DFT results

When Ba2AuO2Br (R-3m) is calculated with SevenNet-l3i5 (machine-learned potential), the atomic volume is 28 Å³ per atom.

We ran PET-MAD-S 1.6 (machine-learned potential) on BeZnPb2As4 (P1) and found that its atomic volume is 25 Å³ per atom.